Simulation summary

r2SCAN+rVV10 run on IrScTe (space group F-43m) finished: atomic volume = 20.6 A^3/atom
r2SCAN+rVV10 run on Cu2Na2S4Zr (space group C2/m) finished: ΔHf = -1.23 eV atom⁻¹